Computed values

1. Hf₅In₃ [#65], neutral Vac_In center (next to 10 Hf and 2 In), Hf-rich limit, 32-atom supercell: SevenNet-0 (machine-learned potential) E_f 1.89 eV
2. GdLuO₃ [#161], temperature: 300: Boltzmann equation in r²SCAN mean fractional phonon linewidth at room temperature from r²SCAN Boltzmann transport calculations 1.97 %, fraction of the phonon thermal conductivity carried by interband tunneling at room temperature (r2SCAN BTE) 2.58 %
3. ordered ZnTe₀.₁₂₅Se₀.₂₅S₀.₆₂₅ [#1]: r²SCAN modulus of elasticity in shear 32 GPa, Young modulus 84 GPa
4. SnF₄(001) with a PbF₂(110) overlayer: r²SCAN+rVV10 W_sep 0.148 J m-2, shortest distance across the interface 2.79 Å, interfacial dipole energy -0.483 eV
5. TiZnGa₂ [#123]: r²SCAN modulus of elasticity in shear 76 GPa, Young modulus 187 GPa
6. CsGaSe₃ [#14], Sb_Se center, Wyckoff position 4e (0.05, 0.68, 0.86), at the chemical potential limit most favorable to the defect: r²SCAN+rVV10 with HSE06 band edges (remark: further charges may be stable) defect formation energy E^f for a mid-gap Fermi level 1.44 eV
7. ML MoSSe (S side down) contacted by In(001): r²SCAN+rVV10 Wad (unrelaxed) 0.445 J m-2, out-of-plane spacing between the 2D layer and the electrode 3.066 Å, contact work function 4.087 eV, shift of the vacuum level caused by the 2D overlayer -0.099 eV
8. MnFeAl₄ [#123]: BEEF-vdW average volume per atom 13.1 Å³/atom
9. AgSnGe₂Te₄ [#10], -0.75% uniaxial deformation along [010]: r²SCAN d_max from Te to its first coordination shell 3.068 Å
10. NbGeTe₄, neutral Vac_Te center (next to 2 Nb and 3 Te) in a sheet, 36-atom supercell, referenced to the pure elements: PET-OMat-S (machine-learned potential) (remark: doubtful: the cells may differ in a second way, such as a distortion that only some of them made, so their differences needn't come from the stated change) E_f 0.45 eV
11. Ni₃Sb₂Se₂ [#12]: r²SCAN Ni–Se nearest-neighbor distance 2.30 Å, Ni–Sb nearest-neighbor distance 2.62 Å
12. CrCmOS₂ [#12]: r²SCAN calculated fundamental gap including spin–orbit effects 0.76 eV
13. YBiSe3 [P21/m], V on Y's site: r²SCAN+rVV10 with HSE06 band edges unpaired-spin count for q = +1 1, unpaired-spin count for q = 0 2, unpaired-spin count for q = -1 3
14. NaLiUI₆ [#163]: r²SCAN+U energy above the hull (EAH) 19 meV per atom, ρ_calc 4.75 g/cm3
15. BaSbSe3 [P21/c]: r²SCAN+rVV10 number of electrons in occupied 5p states per Ba atom 6.0, barium 5p band centre (filled states only, Fermi level at zero) -13.36 eV, number of electrons in occupied 5s states per Sb atom 1.8, antimony 5s band centre (filled states only, Fermi level at zero) -9.32 eV, number of electrons in occupied 5p states per Sb atom 2.6, number of electrons in occupied 4p states per Se atom 4.7
16. Li₂PtO₃ [#12], hole-type charge carriers: HSE06 with spin–orbit coupling Seebeck coefficient S at room temperature and doping concentration 1e+18 cm⁻³ 793 μV K⁻¹, Seebeck coefficient S at room temperature and doping concentration 1e+19 cm⁻³ 595 μV K⁻¹, Seebeck coefficient S at room temperature and doping concentration 1e+20 cm⁻³ 397 μV K⁻¹, Seebeck coefficient S at room temperature and doping concentration 1e+21 cm⁻³ 202 μV K⁻¹
17. Sr₄MgSi₂N₆ [#70]: r²SCAN shifted to the HSE06 gap direct-transition absorption onset at α = 1 × 10⁴ cm⁻¹ 3.63 eV, calculated absorption onset relative to the band gap 0.56 eV, direct-transition absorption onset at α = 10 × 10⁴ cm⁻¹ 4.08 eV, optical absorption coefficient for vertical transitions at a wavelength of 589 nm 0.00 per μm, maximum theoretical PV efficiency for a 0.5-micrometer-thick absorber (direct absorption only) 0.7 %
18. Ce₄WO₁₀ [#87]: r²SCAN+U depth of the other spin channel's band edge below the valence band maximum 1.14 eV, spin splitting between the conduction band edges 0.03 eV
19. CsNaTe [#129], Csᵢ center: HSE transition level ε(+/0) measured from the VBM 2.84 eV, transition level ε(+/0) measured down from the CBM 0.06 eV
20. RaZnCl₂F₂ [#36]: r²SCAN magnetic moment per atom 0.00 Bohr magnetons per atom
21. Cs₂SrMg₂S₄ [#12]: SevenNet-l3i5 (machine-learned potential) bulk modulus 24 GPa
22. La₃Mg₂Pd₄ [#12]: r²SCAN C_abs/V of a small sphere in water (400–700 nm) 24 μm²/μm³, C_abs/V of a small sphere in water (700–1350 nm) 5.6 μm²/μm³
23. Sr2YPd4Ga3 [P-4m2]: r²SCAN modulus of elasticity in shear 20.2 GPa, Young modulus 55.7 GPa, Poisson's ratio ν 0.38, ρ_calc 6.95 g/cm3, bulk modulus −V(∂P/∂V) 76.2 GPa, universal anisotropy index A^U 0.23
24. BaCa2YAu4 [R-3m]: r²SCAN bulk modulus 41 GPa